Simulation summary

At the rev-vdW-DF2 level, ordered Sn0.5Ge0.5Se (P21/c) shows a cell volume V of 406.9 Å³ and a number of atoms in the cell of 16.

At the DFT-PBEsol level, FeSi-type OsSi (P213) shows a cell volume V of 107.1 Å³ and a number of atoms in the cell of 8.